Simulation summary

r2SCAN gives Ba3TeO6 (barium orthotellurate) in I4/m, tetragonal a volume of the conventional unit cell of 1675 Å³, a number of formula units Z of 10 and a volume per atom of 16.75 Å³.
PBE gives NiMn3P4 in Pm, monoclinic a unit cell volume (8 atoms) of 92.80 Å³.
rigid-ion Morse (force field) gives Al2SrGe2O8 in P-3, trigonal a conventional cell volume (13 atoms) of 187.1 Å³.
PBEsol gives Al3CuNiIr in P4mm, tetragonal a unit cell volume (Z = 1) of 76.01 Å³.
r²SCAN+rVV10 predicts that HgCuSeBr in Pmma, orthorhombic has a cell volume V of 405.9 Å³, a number of atoms in the cell of 16 and a volume per atom of 25.37 Å³.
PBEsol gives MoHfO5 in I4mm, tetragonal a cell volume V of 265.6 Å³ and a number of formula units Z of 2.
r2SCAN gives ScNaGe2O6 pyroxene a conventional cell volume (Z = 4) of 496.7 Å³.
AM05 predicts that delafossite palladium cobaltate in R-3m, rhombohedral has a cell volume V (hexagonal axes, 12 atoms) of 120.7 Å³ and a volume per atom of 10.05 Å³.